Calculated properties

trigonal cesium tellurite (Cs₂TeO₃) in P3̄m1, trigonal
functional: AFQMC on cohesion (against r2SCAN)
auxiliary-field quantum Monte Carlo correction to the cohesive energy: 0.01 eV per atom

BaMg2(PO4)2 in P-3
functional: AFQMC on cohesion (against r2SCAN)
auxiliary-field quantum Monte Carlo correction to the cohesive energy: -0.04 eV per atom